Computed values

[r2SCAN] Ga2NpCl6 [P42/mnm], 237Np Mössbauer spectrum: isomer shift against NpAl2 (Np) = -3 mm/s
[r2SCAN] ZrFeAl [Imma]: largest atomic moment = 2.45 μB, magnetisation = 0.34 T, size of the spin polarisation at Fermi level = 1 %, lead of parallel spins over the best other order = 54 meV per magnetic atom
[r²SCAN+rVV10] C12H10Cl2HgN4O2 [P2/c]: bulk modulus = 18 GPa
[r²SCAN+rVV10] Ta2PdSe2S4 [C2/m], at 300 K: cubic forces at classical thermal displacements percent of harmonic = 16, four phonon percent of heat carrying phonons scattering = 6, tunnelling percent of conductivity = 1
[EAM (force field)] D022 TaPt3 [I4/mmm]: lowest optical phonon at the zone centre (negative if imaginary) = 81.48 cm⁻¹
[r2SCAN] Sr4ScIn5 [P4/mmm]: states at the Fermi level = 0.52 per eV per atom
[r2SCAN] Mg2Ga3CrS8 [R-3m]: Neel temperature = 9.0 K, mean field temperature = 15 K, Curie Weiss temperature = -25 K, magnon bandwidth = 3.4 meV, fastest magnon speed = 3.1 km/s, slowest magnon speed = 0.81 km/s
[r²SCAN+rVV10] HgZnTe2 [R3m]: shear modulus = 17.7 GPa, Young's modulus = 47.2 GPa, Poisson ratio = 0.33, density = 6.91 g/cm³, hydrostatic bulk modulus = 46.8 GPa, universal anisotropy index = 0.91
[r²SCAN with HSE06 band edges] La3AlO6 [Cmc2_1], native aluminum interstitial (Al_i), in the growth that favours it most (remark: further charges may be stable): formation energy with Fermi level in mid gap = 0.43 eV
[r2SCAN] CsAg2GaF6 [R-3]: electrons per atom (filled shells, Cs 5p) = 5.9, band centre from the valence band top (filled shells, Cs 5p) = -6.32 eV, electrons per atom (filled shells, Ag 4d) = 10, band centre from the valence band top (filled shells, Ag 4d) = -0.60 eV, electrons per atom (filled shells, Ga 4s) = 0.4, band centre from the valence band top (filled shells, Ga 4s) = -6.57 eV
[r2SCAN] Sr2Ni4InSb3 [P-4m2]: mean Bader charge (Sr) = 1.38 e, mean Bader charge (Ni) = -0.39 e, mean Bader charge (In) = 0.14 e, mean Bader charge (Sb) = -0.44 e
[r2SCAN] alpha-Li3BO3: elastic constant (C11) = 105 GPa, elastic constant (C12) = 53.1 GPa, elastic constant (C13) = 41.8 GPa, elastic constant (C22) = 160 GPa, elastic constant (C23) = 51.7 GPa, elastic constant (C33) = 194 GPa
[r²SCAN+rVV10] SrMg2Sb2(10-11) (P-3m1)/AlTaO4(010) (Pbcn) stack: work of separation = 0.998 J/m², shortest distance across = 1.96 Å, interface dipole = -0.0570 eV
[r2SCAN] Cu2C5NH4SCl [Pc]: strongest Raman line = 1031 cm-1, strongest Raman line percent of area = 18, strongest Raman line efficiency = 710 ×10⁻⁹ per cm per sr, total Raman efficiency = 3900 ×10⁻⁹ per cm per sr, mean electronic permittivity = 4.22
[r2SCAN] SmPdIn [P-62m]: unscreened plasma energy of free electrons = 3.56 eV, least unscreened plasma energy over polarisations = 2.89 eV, sunlight absorbed by an opaque piece = 45 %, daylight through a 10 nm film = 25 %, mean interband ε2 from 800 to 2500 nm = 27
[r2SCAN] La3N2Se [Cmcm]: field gradient Vzz (Se) = 7.67 ×10²¹ V/m², field gradient's asymmetry (Se) = 0.35
[r2SCAN] Hf3Al3C5 [P6_3/mmc], aluminum 2p core state, reference: aluminium, in space group 225: binding energy from the Fermi level = 73.12 eV, binding energy shift = 0.42 eV, initial state part of the shift = -0.52 eV, screening part of the shift = 0.94 eV
[DD-RSH-CAM] HfSiO4 [I4_1/amd], boron at the oxygen position (B_O) (remark: further charges may be stable): zero phonon line (hole capture at charge 0) = 5.65 eV, relaxation energy (hole capture at charge 0) = 2.50 eV, mean phonon energy (hole capture at charge 0) = 45 meV, lower bound on the Huang Rhys factor (hole capture at charge 0) = 56.0, classical barrier to nonradiative capture (hole capture at charge 0) = 0.99 eV, emission peak if radiative (hole capture at charge 0) = 3.14 eV
[r2SCAN] TmH3 [P-3c1] (remark: has imaginary modes; without LO-TO splitting): highest zone-center phonon frequency = 1445 cm-1
[r2SCAN] SrZn(CO3)2 [R-3]: electron mass (in the ab plane) = 0.76 m_e, electron mass (along c) = 1.9 m_e
[r2SCAN] CuAl3P2Se2 [P-4m2], at 600 K: median speed (heat carriers along the best direction) = 2.2 km/s, median lifetime (heat carriers along the best direction) = 5.6 ps
[r²SCAN+rVV10] La2Br5 [P2_1/m], at 300 K: median speed (heat carriers along the worst direction) = 1.0 km/s, median lifetime (heat carriers along the worst direction) = 14 ps
[SG4] Cu4In4Se7S [Imm2]: calculated band gap = 0.00 eV
[HSE06] Cu3Au-type VPt3, +1% uniaxial strain along [111]: lowest optical phonon at the zone centre (negative if imaginary) = 118.8 cm⁻¹
[r2SCAN] ZnHfO3 (01-15) [R-3c]: surface energy = 1.41 J/m2
[PET-OMAD-S (machine-learned potential)] Bi4AsPSe3S [Cm]: shear modulus (Hill average) = 18.88 GPa, Young's modulus (Hill average) = 48.45 GPa, highest zone-centre vibration of the computed cell = 319.8 cm⁻¹, energy of mixing from Bi4As2Se3S and Bi4P2Se3S in the Cm structure = 3.488 meV/atom, Poisson's ratio (Hill average) = 0.283, longitudinal speed of sound in a polycrystal = 2.830 km/s
[r²SCAN+rVV10] C5H9N2O8Yb [C222_1]: other spins edge below the valence band top = 0.25 eV, other spins edge above the conduction band bottom = 3.70 eV
[r2SCAN] La3In4Al2 [C2/m]: unscreened plasma energy of free electrons = 2.82 eV, least unscreened plasma energy over polarisations = 2.64 eV, lowest plasmon = 12.38 eV, plasmonic quality −ε1/ε2 at 633 nm = 0.20, sunlight absorbed by an opaque piece = 43 %, daylight through a 10 nm film = 26 %
[HSE06] CdZn3S3Se [R3m]: calculated smallest direct gap = 2.619 eV
[r²SCAN+rVV10] LiAgBr3 [Cc]: interband ε2 (0.5 eV) = 18, interband ε2 (0.75 eV) = 7.9, interband ε2 (1 eV) = 5.5, interband ε2 (1.25 eV) = 4.8, interband ε2 (1.5 eV) = 4.7, interband ε2 (2 eV) = 3.3
[r2SCAN] SrGaPO [P6_3mc]: mean Bader charge (Sr) = 1.56 e, mean Bader charge (Ga) = 1.13 e, mean Bader charge (P) = -1.26 e, mean Bader charge (O) = -1.42 e
[r2SCAN] Ca3Zn8Sn3 [Immm]: width of hyperbolic range = 0.00 eV, mean interband ε2 from 800 to 2500 nm = 52